intermetallic RuNiPt4 (Amm2) by r2SCAN (remark: doubtful) => formation energy 0.0 eV atom⁻¹
cadmium mercury zinc telluride (CdHg2ZnTe4) (Cm) by LDA (remark: doubtful: it includes the strain energy of another functional's geometry) => formation energy -0.2 eV atom⁻¹